compound, space group, method, result
Cr1 F7 Fr3, Pbam, r2SCAN+U, saturation magnetization 0.10 T
F5 Mg1 U1, C2/c, r2SCAN+U, calculated E_g^dir 1.78 eV; calculated E_g (with SOC) 1.52 eV
In3 Mg3 Ni1 Pt2, P-62m, r2SCAN meta-GGA, real part of the dielectric function at 633 nm -14; imaginary part of the relative permittivity at 633 nm 18
Hg2 Si1 Te4, I-42m, HSE06 hybrid DFT, calculated band-gap energy 1.44 eV